compound	symmetry	method	density of states effective mass of holes calculated with the HSE06 hybrid functional [m₀]
Ag2CdGeTeSe3	Cm	HSE06 with spin-orbit coupling where it matters, at 300 K	0.52